First-principles data

Compound  Space group  Case  Method  Average phonon linewidth-to-frequency ratio at room temperature from the Boltzmann transport equation with r2SCAN+U [%]  Wave-like tunneling fraction of the lattice thermal conductivity at room temperature from the Boltzmann transport equation with r2SCAN+U [%]
MgNiB8O14  Amm2  temperature: 300  Boltzmann equation in r2SCAN+U  0.59  1.83